PET-OMat-S (machine-learned potential) predicts that NbMo$_{5}$Pt$_{2}$ in P$\bar{4}$m2, #115 has a volume of the unit cell of 127.9 Å³, a number of atoms in the cell of 8 and a volume per atom of 15.99 Å³. GGA-PBEsol gives ordered Mg$_{0.75}$Zn$_{0.25}$Se$_{0.75}$Te$_{0.25}$ in Cm, #8 a volume of the unit cell (16 atoms) of 428.1 Å³ and a volume per atom of 26.76 Å³.